formula, space group, theory, result, measured
Y2Cu3In5, Ibam, r2SCAN, energy above hull (E_hull) 75 meV per atom; cohesive energy per atom 3.52 eV atom⁻¹; DOS at E_F 0.37 per eV per atom; unenhanced Sommerfeld coefficient γ 8.6 mJ/(mol K²); mass density 7.38 g cm⁻³, -
Er2Al3N5, Pmn21, "PET-OMat, harmonic, on a structure that the potential relaxed and DFT didn't", "first phononic band gap edge ratio from a machine-learned interatomic potential (upper/lower, 1 when there is no gap) 1; E_ZP (ML potential) 75.8 meV per atom; S_vib (298 K, MLIP) 164 J/(mol K)", -
Ga₂ZnSr₈, #12, r2SCAN, energy above hull (E_hull) 28 meV per atom; cohesive energy per atom 2.15 eV atom⁻¹; DOS at E_F 0.50 per eV per atom; unenhanced Sommerfeld coefficient γ 13.1 mJ/(mol K²); mass density 3.51 g cm⁻³, -
BeS, #186, r2SCAN, vibrational entropy S_vib at T = 50 K 0.6 J/(mol K); vibrational entropy S_vib at T = 100 K 4.6 J/(mol K); vibrational entropy S_vib at T = 200 K 17.0 J/(mol K); vibrational entropy S_vib at T = 298 K 29.6 J/(mol K); vibrational entropy S_vib at T = 600 K 58.8 J/(mol K); vibrational entropy S_vib at T = 1000 K 82.8 J/(mol K), BeS (F-43m): standard entropy = 34 J/(mol K) (298 K)